Within DFT (PBEsol), RaSrF2 (R-3m) is found to have a cell volume (hexagonal axes) of 351.1 Å³ and a number of formula units Z of 3.

Within r2SCAN meta-GGA, Sc5Ir2 (#15) is found to have a unit cell volume (28 atoms) of 593.0 Å³.